Computed values

Task: estimate the r²SCAN result for Pt₃Rh (Pmmn, orthorhombic) (remark: doubtful).
Answer: formation energy 0.02 eV per atom